Calculated properties

formula  space group  system  method  outer atoms move out from slab middle (Bi) [Å]
(001)-oriented BiAlB2O6 surface  C2, no. 5  outermost layer half a layer of Bi, subsurface O  DFT-r2SCAN  -0.85